DFT results

| formula | space group | method | result |
|---|---|---|---|
| KY(SeO3)2 | Pnma | r²SCAN | electrons per atom (filled shells, K 3p) 6.0; band centre from the valence band top (filled shells, K 3p) -11.47 eV; electrons per atom (filled shells, Y 4d) 1.2; band centre from the valence band top (filled shells, Y 4d) -3.26 eV; electrons per atom (filled shells, Se 4p) 2.1; band centre from the valence band top (filled shells, Se 4p) -4.76 eV |
| Ca2Ni3CuSb4 | P-4m2 | r²SCAN | electrons per atom (filled shells, Sb 5p) 4.0; band centre from the Fermi level (filled shells, Sb 5p) -3.63 eV |